Calculated properties

r²SCAN predicts that rhombohedral Rb2MgPu3O12 (rubidium magnesium plutonium oxide) in R-3m has a distance to the next valence band of its spin of 0.50 eV. r²SCAN+rVV10 predicts that orthorhombic RbAuPuSe3 (rubidium gold plutonium selenide) in Cmcm has a distance to the next valence band of its spin of 0.15 eV.